First-principles data

Pt12PdCo3 [P4/mmm]
functional: DFT (r2SCAN)
net magnetic moment μ: 0.60 μ_B/atom

NaSr4SiS4 [C2]
functional: DFT (r2SCAN)
net magnetic moment μ: 0.00 μ_B/atom

CuNiCo2 [R-3m]
functional: DFT (r2SCAN)
net magnetic moment μ: 1.08 μ_B/atom

Cs2BaPaSe4 [P2/m]
functional: r2SCAN+rVV10
net magnetic moment μ: 0.00 μ_B/atom

ZrLi2TeO6 [R3]
functional: r2SCAN+rVV10
net magnetic moment μ: 0.00 μ_B/atom

C16H20MnN6O8 [P-1]
functional: r2SCAN+rVV10
net magnetic moment μ: 0.10 μ_B/atom

SrCoO2F [Pna21]
functional: r2SCAN+U
net magnetic moment μ: 0.00 μ_B/atom

InPtZrLi [F-43m]
functional: DFT (r2SCAN)
net magnetic moment μ: 0.00 μ_B/atom